Computed values

Crystal; Symmetry; System; Functional; Remark; Result
ScB12/GaN (0001) interface; -; -; r2SCAN; -; interfacial energy σ 0.46 J/m^2
YLuO3; R-3, no. 148; Ti_Y, 1 in 6; HSE06; -; "computed largest E_g near the Fermi energy 3.014 eV; computed energy gap between occupied and unoccupied states 2.737 eV; net μ_spin per cell 1 Bohr magnetons; maximum local spin moment 0.770 Bohr magnetons"
Co7Al; Fm-3m, no. 225; -0.75% uniaxial strain along [001]; PBEsol+SOC; -; "near-Fermi-level density of states (DOS, window half-width ≈ 0.2 eV) 1.393 states/eV per atom; maximum local spin moment 1.573 Bohr magnetons; largest magnitude of the atomic orbital moment μ_L 0.081 Bohr magnetons"
cubic Ni3Ge (111) with a hexagonal Mg (0001) overlayer; -; -; r2SCAN+rVV10; -; "work of separation per unit area 2.53 J/m^2; shortest nearest-neighbour distance across the interface 2.45 Å; work function of Mg minus that of Ni3Ge -1.16 eV"
SrCaNi2As2; P-3m1, no. 164; -; r2SCAN; -; "spectral extent of optical hyperbolicity 0.37 eV; mean imaginary part of the interband dielectric function from 800 to 2500 nm 14"
Ti2PdAl; Cmmm, no. 65; -; r2SCAN; -; "Ti 3d PDOS per atom integrated over occupied states 2.9; band center ε_3d − E_F of occupied Ti states -1.68 eV; Pd 4d PDOS per atom integrated over occupied states 9.2; band center ε_4d − E_F of occupied Pd states -3.73 eV; Al 3p PDOS per atom integrated over occupied states 2.5; band center ε_3p − E_F of occupied Al states -2.90 eV"
Ti3Ta2Rh; Cmmm, no. 65; -; r2SCAN; -; "first-neighbor distance r(Ti–Rh) 2.65 Å; first-neighbor distance r(Ti–Ta) 2.72 Å"
Rb2Ag2SeTe; P-6m2, no. 187; -3% biaxial strain in the (10-10) plane; r2SCAN+SOC; doubtful: the gap is so narrow that the bands may be crossed or inverted; computed band gap E_g 0.13 eV